First-principles data

- YLa2CaS4 (space group P2/m): r2SCAN meta-GGA mean Bader charge (Ca) 1.45 e, mean Bader charge (La) 1.54 e, mean Bader charge (Y) 1.84 e, mean Bader charge (S) -1.59 e
- Mo2AlBi3O12 (space group C2/c): r2SCAN meta-GGA mean Bader charge (Bi) 2.08 e, mean Bader charge (Al) 2.56 e, mean Bader charge (Mo) 2.74 e, mean Bader charge (O) -1.19 e
- YPaN2Te (space group I4mm): r2SCAN meta-GGA mean Bader charge (Y) 2.00 e, mean Bader charge (Pa) 2.45 e, mean Bader charge (N) -1.62 e, mean Bader charge (Te) -1.21 e
- Ho5Ge3C (space group P6_3/mcm): r2SCAN meta-GGA mean Bader charge (Ho) 1.55 e, mean Bader charge (Ge) -1.90 e, mean Bader charge (C) -2.05 e
- CaMoO4 (space group I41/amd): r2SCAN meta-GGA mean Bader charge (Ca) 1.67 e, mean Bader charge (Mo) 2.70 e, mean Bader charge (O) -1.09 e
- AgSrSb (space group P2_1/m): r2SCAN+rVV10 mean Bader charge (Sr) 1.38 e, mean Bader charge (Ag) -0.24 e, mean Bader charge (Sb) -1.14 e
- RbCrSnO4 (space group Pm): r2SCAN+U mean Bader charge (Rb) 0.87 e, mean Bader charge (Cr) 1.84 e, mean Bader charge (Sn) 2.49 e, mean Bader charge (O) -1.30 e
- MgBaK2Br6 (space group P2_1/c): r2SCAN+rVV10 mean Bader charge (K) 0.85 e, mean Bader charge (Ba) 1.55 e, mean Bader charge (Mg) 1.72 e, mean Bader charge (Br) -0.83 e
- Zn2Zr2Hf (space group P4/mbm): r2SCAN meta-GGA mean Bader charge (Hf) 0.49 e, mean Bader charge (Zr) 1.13 e, mean Bader charge (Zn) -1.37 e
- Ru2LaSi2 (space group I4/mmm): r2SCAN meta-GGA mean Bader charge (La) 1.60 e, mean Bader charge (Ru) -1.01 e, mean Bader charge (Si) 0.21 e
- Ru3Ba2O8 (space group C2/m): r2SCAN meta-GGA mean Bader charge (Ba) 1.63 e, mean Bader charge (Ru) 1.80 e, mean Bader charge (O) -1.08 e
- Pd6Sr2As5 (space group I4/mmm): r2SCAN meta-GGA mean Bader charge (Sr) 1.42 e, mean Bader charge (Pd) -0.22 e, mean Bader charge (As) -0.30 e
- Ga8Au3Sr3 (space group C2/m): r2SCAN meta-GGA mean Bader charge (Sr) 1.36 e, mean Bader charge (Au) -1.15 e, mean Bader charge (Ga) -0.08 e
- MgCuCeS3 (space group P2_1/m): r2SCAN meta-GGA mean Bader charge (Ce) 1.86 e, mean Bader charge (Cu) 0.40 e, mean Bader charge (Mg) 1.71 e, mean Bader charge (S) -1.32 e
- MoNaO3F (space group P2_1/m): r2SCAN meta-GGA mean Bader charge (Na) 0.91 e, mean Bader charge (Mo) 2.82 e, mean Bader charge (O) -0.98 e, mean Bader charge (F) -0.80 e
- SnMnSc2C (space group P4/mmm): r2SCAN meta-GGA mean Bader charge (Sc) 1.58 e, mean Bader charge (Mn) 0.61 e, mean Bader charge (Sn) -1.67 e, mean Bader charge (C) -2.10 e
- B1 holmium monoselenide: r2SCAN meta-GGA mean Bader charge (Ho) 1.61 e, mean Bader charge (Se) -1.61 e
- IrYF6 (space group R-3): r2SCAN meta-GGA mean Bader charge (Y) 2.43 e, mean Bader charge (Ir) 1.80 e, mean Bader charge (F) -0.70 e
- CoSrN3 (space group Cmcm): r2SCAN meta-GGA mean Bader charge (Sr) 1.55 e, mean Bader charge (Co) 0.96 e, mean Bader charge (N) -0.84 e
- ErNd2Cs3S6 (space group C2/m): r2SCAN+rVV10 mean Bader charge (Cs) 0.79 e, mean Bader charge (Nd) 1.96 e, mean Bader charge (Er) 1.98 e, mean Bader charge (S) -1.38 e
- YZn6Ga6 (space group Immm): r2SCAN meta-GGA mean Bader charge (Y) 1.62 e, mean Bader charge (Zn) -0.04 e, mean Bader charge (Ga) -0.23 e
- BaGe2S5 (space group Fd-3m): r2SCAN+rVV10 mean Bader charge (Ba) 1.58 e, mean Bader charge (Ge) 1.45 e, mean Bader charge (S) -0.90 e
- Sn2AsP (space group Amm2): r2SCAN meta-GGA mean Bader charge (Sn) 0.80 e, mean Bader charge (As) -0.73 e, mean Bader charge (P) -0.88 e
- Ta4WMn (space group P4/mmm): r2SCAN meta-GGA mean Bader charge (Ta) 0.36 e, mean Bader charge (W) -0.76 e, mean Bader charge (Mn) -0.68 e